Computed values

rev-vdW-DF2 predicts that CuBr (R3m) has a magnetic moment per formula unit of 0.00 μB.
r²SCAN predicts that Ba6ZnRu2O12 (C2/m) has a total spin moment of 0.00 μB/formula unit.
r²SCAN+rVV10 gives monoclinic CdZnP₄ (Pc) a total spin moment per formula unit of 0.00 μB.
r²SCAN+rVV10 predicts that CaCrF6 (R-3) has a magnetic moment per formula unit of 2.0 μB.
r²SCAN predicts that monoclinic Cu₂ZnSnTe₃Se (Cm) has a magnetic moment per formula unit of 0.00 μB.
r²SCAN predicts that tetragonal CeRu₂Ge₂ (I4/mmm) has a total spin moment per formula unit of 0.97 μB.
HSE gives orthorhombic Eu₂PdPtGe₆ (Amm2) (remark: another spin order may be lower) a total spin moment of 13.92 μB per formula unit.
r²SCAN+rVV10 gives tetragonal CaFeSi (P4/nmm) a net moment per formula unit of 0.00 μB.
r²SCAN predicts that rhombohedral Ti₈TaNb₆ (R3̄) has a magnetic moment per formula unit of 0.00 μB.
r²SCAN gives tetragonal Cu₂MnFeS₄ (I4̄2m) (remark: the magnetic order is undecided) a net magnetisation per formula unit of 0.6 Bohr magnetons.
r²SCAN predicts that orthorhombic Sc₂VC₃ (Pbam) has a total magnetic moment per formula unit of 0.00 μB.
r²SCAN+U predicts that triclinic Ni₂Mn₃Sb(PO₄)₆ (P1) has a total spin moment of 4.00 μB per formula unit.
BEEF-vdW predicts that trigonal TiV₃Pb₂Ge₂ (P3m1) (remark: doubtful) has a magnetic moment per formula unit of 0.42 μB.
r²SCAN predicts that HfTiMn4 (R3m) has a net moment of 4.01 μB/formula unit.
r²SCAN+U gives orthorhombic MgFeO₃ (Pnma) a magnetic moment of 4.0 μB/formula unit.
revPBE gives tetragonal Bi₂IrMnO₆ (P4mm) (remark: another spin order may be lower) a net magnetisation per formula unit of 4.28 Bohr magnetons.
r²SCAN gives orthorhombic BeSiO₃ (Ibam) a total spin moment of 0.00 μB/formula unit.
DFT-LDA gives Cs2RbCoO6 (Fm-3m) (remark: doubtful: the run may have ended in a false, metastable or unconverged electronic or spin state; another spin order may be lower) a net magnetic moment of 1.30 μB per formula unit.
r²SCAN+U predicts that tetragonal CuMnO₂ (P4₂/mmc) has a magnetic moment per formula unit of 4.0 μB.
r²SCAN+rVV10 gives cubic CsAgPdBr₆ (F4̄3m) a net magnetic moment of 0.00 μB per formula unit.
r²SCAN predicts that LiTa(BO3)2 (R-3) has a net magnetic moment of 0.00 μB per formula unit.
r²SCAN+rVV10 gives K3ReO2(CN)4 (P-1) a net magnetisation per formula unit of 0.00 Bohr magnetons.
HSE gives tetragonal BiCuOS (P4/nmm) a magnetic moment per formula unit of 0.00 μB.
r²SCAN+U gives triclinic La₄Co₃IO₁₄ (P1) a total magnetic moment of 0.00 μB per formula unit.
HSE predicts that EuRhSi3 (I4mm) (remark: other calculations of this phase find no net moment) has a total spin moment per formula unit of 6.86 μB.
r²SCAN+U predicts that LiLa2CoO6 (R-3) has a net magnetic moment of 0.00 μB/formula unit.
r²SCAN predicts that Eu3Hf3Sb4 (R-3m) (remark: the magnetic order is undecided) has a net magnetic moment of 8.38 μB per formula unit.
rVV10 gives monoclinic MnAsSe₄ (C2/m) a total magnetic moment per formula unit of 2.36 μB.
rev-vdW-DF2+SOC gives cubic Ba₂IrNiO₆ (Fm3̄m) (remark: other calculations of this phase find no net moment) a total spin moment per formula unit of 4.35 μB.
HSEsol gives monoclinic Li₄SeS₄ (C2/m) a total magnetic moment of 0.00 μB/formula unit.
TM gives NbNi7 (Fm-3m) (remark: another spin order may be lower) a magnetic moment of 1.99 μB/formula unit.
r²SCAN gives orthorhombic K₂AgInBi₂ (Ibam) a net moment of 0.00 μB/formula unit.